First-principles data

Within vdW-DF3-opt2, hcp Ru is found to have a bulk elastic modulus of 331 GPa. In experiments on it, the bulk modulus is 327 GPa (hcp).